Formula & Space group & Case & Theory & Remark & Electronic heat capacity coefficient γ [mJ/(mol K²)] & measured \\
\hline
NaRuS3 & R-3 & - & PBEsol+DMFT & - & 4.475 & - \\
NiPt & Pmmn, #59 & [001] axis strained uniaxially by -1% & PBEsol+DMFT & - & 18.306 & unstrained Pt0.5Ni0.5 (alloy, disordered fcc, Fm-3m): Sommerfeld coefficient 12.81 mJ/(mol K²) (polycrystal, disordered, low-temperature specific heat) \\
Au$_{2}$NiMg$_{3}$ & P4/mmm, #123 & - & PBEsol+DMFT & - & 5.412 & - \\
Ca2Rh3As & R-3m & +1% biaxial strain in the (0001) plane, other dimensions held & PBEsol+DMFT & - & 8.718 & - \\
NiPt$_{2}$Ta & I4/mmm, #139 & - & PBEsol+DMFT & - & 4.684 & - \\
VGa & Cmcm & -1.5% biaxial strain in the (001) plane & PBEsol+DMFT & - & 3.026 & - \\
Ga$_{2}$AgNb & P4/mmm, #123 & - & PBEsol+DMFT & - & 2.648 & - \\
IrAgNiCo & Pmm2, #25 & [010] axis strained uniaxially by -0.5% & PBEsol+DMFT & - & 60.92 & - \\
RhAuCd2In2 & P4mm & 1 + 1 superlattice & PBEsol+DMFT & - & 6.834 & - \\
Fe$_{4}$NbTi & P-3m1, #164 & - & PBEsol+DMFT & - & 34.392 & - \\
AlW$_{2}$VC$_{2}$ & P6$_{3}$/mmc, #194 & - & PBEsol+DMFT & - & 11.046 & - \\
Co$_{5}$NbTi$_{4}$ & P4/mmm, #123 & - & PBEsol+DMFT & - & 48.83 & - \\
Sn$_{4}$AgNi$_{2}$ & R-3m, #166 & (0001) face, 8.8-Å-thick slab & PBEsol+DMFT & - & 14.378 & - \\
NiZr$_{3}$O & Cmcm, #63 & [100] axis strained uniaxially by -0.5% & PBEsol+DMFT & - & 8.425 & - \\
RuFeP$_{2}$ & Imm2, #44 & - & PBEsol+DMFT & - & 6.452 & - \\
FeIrCu2 & P4mm & - & PBEsol+DMFT & not the ground state & 25.756 & - \\